DFT results

Q: What does r2SCAN, against HSE06's band edges give for interstitial Na in monoclinic HfO2 (P21/c)?
A: The donor level below the CBM is 0.54 eV and the energy separation between the deepest defect level and the nearest band edge is 0.54 eV.

Task: estimate the r²SCAN result for tetragonal AuRhNb (I4mm, #107).
Answer: computed bandgap energy 0.00 eV

Task: estimate the r²SCAN result for tetragonal Ga2In2Sr (I4/mmm, #139).
Answer: interband imaginary permittivity ε″ at 3 eV 21 and interband imaginary permittivity ε″ at 5 eV 4.4

Q: What does GGA-PBEsol give for cubic Ge3P4 (Fd-3m, #227)?
A: The V/N is 19.1 Å^3/atom.